{"compound": "monoclinic ordered La4Sb1.5As1.5", "space_group": "C2, No. 5", "system": "Sb-121 Mossbauer data", "method": "r2SCAN+rVV10", "site-averaged isomer shift δIS (rel. to InSb) [mm/s]": 1.31}
{"compound": "Ga4GeSb2Te", "space_group": "I-42m", "system": "(001) surface, ending in half a plane of Ga over 2 Sb, from the bulk band edges", "method": "HSE06 hybrid DFT", "surface electron affinity (EA) [eV]": 3.70}
{"compound": "orthorhombic NbCoNi", "space_group": "Cmcm, No. 63", "method": "r2SCAN meta-GGA", "cell volume per atom [Å³/atom]": 12.8}
{"compound": "rhombohedral V3MoO6", "space_group": "R3, No. 146", "method": "r2SCAN+U", "bulk elastic modulus [GPa]": 216}
{"compound": "monoclinic Rb2KTl3Cl6", "space_group": "C2/m, No. 12", "method": "r2SCAN+rVV10", "convex hull distance ΔE_hull [meV/atom]": 25, "E_coh [eV per atom]": 3.18, "mass density [g/cm3]": 4.36, "ΔHf (incl. SOC) [eV per atom]": -1.679}
{"compound": "B20 CoSi", "space_group": "P213", "method": "DFT-LDA", "computed E_gap [eV]": 0.00}
{"compound": "monoclinic PdSiP", "space_group": "C2/m, No. 12", "method": "r2SCAN meta-GGA", "ρλ figure of merit along the worst transport axis [×10⁻¹⁶ Ω m²]": 136}
{"compound": "cubic Cu4Al", "space_group": "P213, No. 198", "method": "DFT (PBEsol)", "density of states N(E) averaged over approximately EF ± 0.4 eV [states/eV per atom]": 0.309}
{"compound": "Li2AgAsI6", "space_group": "R-3", "system": "at 2 GPa", "method": "HSE06 hybrid DFT", "lattice parameter a [Å]": 7.112, "unit-cell edge length c [Å]": 20.21, "mass density [g/cm3]": 5.391, "average nearest-neighbor distance [Å]": 2.857, "smallest first-neighbour distance of iodine [Å]": 2.832, "d_max from I to its first coordination shell [Å]": 2.985}
{"compound": "monoclinic arsenic telluride (001)/orthorhombic yttrium fluoride (111) interface", "method": "r2SCAN+rVV10", "work per unit area to separate the interface into two free surfaces [J/m^2]": 0.37, "shortest film–substrate distance [Å]": 2.82, "interface dipole [eV]": -0.42}
{"compound": "orthorhombic RbNaSnF6", "space_group": "Pbcn, No. 60", "method": "HSE06 hybrid DFT", "computed minimum direct energy gap [eV]": 7.78, "bandgap calculated with spin–orbit coupling (SOC) [eV]": 7.77, "computed spin-orbit-corrected direct band-gap energy [eV]": 7.77}
{"compound": "orthorhombic Sc2InIO8", "space_group": "Cmmm, No. 65", "method": "r2SCAN meta-GGA", "DOS effective mass md* of the conduction band [m₀]": 0.69, "300 K effective density of conduction-band states NC [per cm³]": 1.4e+19, "energy offset of the second conduction band from the first [eV]": 2.78, "hole mass [m₀]": 2.0, "m*_DOS,h [m₀]": 1.9, "300 K effective density of valence-band states NV [per cm³]": 6.7e+19}
{"compound": "TaWS2Se2", "system": "free-standing 2D crystal", "method": "HSE06 hybrid DFT", "computed E_gap [eV]": 0.00}
{"compound": "(11-20) alpha-silicon nitride surface", "system": "a half layer of N termination above Si, from the bulk band edges", "method": "HSE06 hybrid DFT", "E_vac − E_VBM [eV]": 8.85}
{"compound": "(11-20) rhombohedral La2FeAlO6 surface", "space_group": "R-3, No. 148", "system": "O termination above O and O", "method": "r2SCAN+U", "outward displacement of the outermost O atoms relative to the slab centre [Å]": -0.25}
{"compound": "triclinic Rb2Na4P6O18·6H2O", "space_group": "P-1, No. 2", "method": "r2SCAN meta-GGA", "convex hull distance ΔE_hull [meV/atom]": 34, "E_coh [eV per atom]": 4.45, "mass density [g/cm3]": 2.49}
{"compound": "BaBe(PO4)F", "space_group": "Cc", "method": "r2SCAN meta-GGA", "E_f [eV per atom]": -3.18}
{"compound": "tetragonal TiFe3Al2", "space_group": "P4/mmm, No. 123", "system": "biaxially strained by -1.2% in the (001) plane", "method": "PBEsol+DMFT", "highest long-lived on-site d-electron moment in the paramagnetic (PM) phase [μB]": 0.766, "largest instantaneous d-electron local moment [μB]": 1.791, "effective mass enhancement": 1.683}
{"compound": "hexagonal BaAgSb", "space_group": "P63/mmc, No. 194", "system": "antisite barium on the silver sublattice (Ba_Ag), growth conditions most conducive to defect formation", "method": "r2SCAN+rVV10 with HSE06 band edges", "defect formation enthalpy with the Fermi energy at midgap [eV]": 2.06}
{"compound": "tetragonal La2Rh4InSn3", "space_group": "P-4m2, No. 115", "system": "Sn-119 Mossbauer data", "method": "r2SCAN meta-GGA", "mean isomer shift δ with respect to CaSnO3 or SnO2 [mm/s]": 1.66}
{"compound": "cubic ruthenium aluminide (110)/β-Ba2TiO4 (10-1) interface", "method": "r2SCAN+rVV10", "shortest film–substrate distance [Å]": 1.81, "interface dipole [eV]": 2.18}
{"compound": "Cs2Li2HfS4", "space_group": "C2/m", "method": "r2SCAN shifted to the HSE06 gap", "refractive index in the long-wavelength limit": 2.20, "high-frequency dielectric constant ε∞": 4.86, "refractive index n (λ = 589 nm)": 2.34, "optical birefringence (λ → ∞)": 0.109, "optical anisotropy Δn (589 nm)": 0.178, "direct absorption edge (α = 1 μm⁻¹) [eV]": 2.55}
{"compound": "orthorhombic Ni2Pt2Cu", "space_group": "Immm, No. 71", "method": "r2SCAN meta-GGA", "magnetic polarization J [T]": 0.39, "spin polarization at the Fermi level [%]": -53}
{"compound": "α-copper pyrophosphate", "system": "neutral phosphorus vacancy (V_P), P-rich chemical potentials", "method": "r2SCAN meta-GGA", "unrelaxed defect formation energy [eV]": 14.99, "change in net magnetic moment [μB]": 1}
{"compound": "rhombohedral Ca4CoO6", "space_group": "R-3c, No. 167", "method": "r2SCAN+U", "largest local moment [μB]": 1.06, "magnetic polarization J [T]": 0.00, "energy gain of the FM state over the most stable alternative spin configuration [meV per magnetic atom]": -1}
{"compound": "monoclinic Pm5SmN6", "space_group": "C2/m, No. 12", "method": "r2SCAN meta-GGA", "dNN(Pm–N) [Å]": 2.54, "dNN(Sm–N) [Å]": 2.54}
{"compound": "orthorhombic CaBi2", "space_group": "Cmcm, No. 63", "method": "r2SCAN+rVV10", "avg. on-site spring constant k of Ca [N/m]": 48, "avg. on-site spring constant k of Bi [N/m]": 59}
{"compound": "monoclinic Ru2MoAl7Co", "space_group": "Cm, No. 8", "method": "HSE06 hybrid DFT", "magnetic moment [Bohr magnetons per atom]": 0.16}
{"compound": "triclinic RuSi4P4", "space_group": "P1, No. 1", "system": "silicon vacancy (V_Si), 1a (0.84, 0.97, 0.69), allowed μi giving the lowest defect ΔHf", "method": "r2SCAN with HSE06 band edges", "remark": "further charges may be stable", "defect formation enthalpy with the Fermi energy at midgap [eV]": 3.10}
{"compound": "(10-10) trigonal PbAl2ZrO6 surface", "space_group": "P-3m1, No. 164", "system": "thickness t = 9.0 Å", "method": "r2SCAN meta-GGA", "surface electron affinity (EA) [eV]": 2.61}
{"compound": "cubic titanium trialuminide (TiAl3)", "space_group": "Fm-3m, No. 225", "method": "TPSS", "computed E_gap [eV]": 0.00, "observed": "TiAl3 (phase not stated): band gap = 0 eV (metallic, no gap)"}
{"compound": "(001) tetragonal ordered Mg0.75Cd0.25Te surface", "space_group": "P-4m2, No. 115", "system": "a half layer of Cd termination above Te, from the bulk band edges", "method": "HSE06 hybrid DFT", "surface electron affinity (EA) [eV]": 3.24}